First-principles data

Crystal; Space group; System; Functional; Bulk modulus [GPa]
Ca2Mg3Zn3Ge3; P-62m; -; r2SCAN; 58
Cu7 Ga1; Fm-3m; -; r2SCAN; 156
Bi1 S3 Sc1; P-1; P-1 configuration, 75% heteroatomic pairs; PET-OMat-S (machine-learned potential); 37
C2 Ge3 Si6 Sn1; Fmm2; -; PBEsol; 94
Fe3 Nb1; Pm-3m; -; PBEsol; 234
C2 La2 O1; C2/c; -; r2SCAN; 74
Ag1 Bi1 Sr1; P-6m2; -; HSE06; 39
C12H24Br2FeN24O6; P-1; -; r2SCAN+rVV10; 25
manganese sulfite (MnSO3); R-3; -; r2SCAN+U; 68
GeSb4Se7; P-3m1; -; r2SCAN+rVV10; 38
MgCdZn2O4; R3m; -; MACE-MPA-0 (machine-learned potential); 106
Ba1 Mg2 Pt1 Si1; I4mm; -; r2SCAN; 60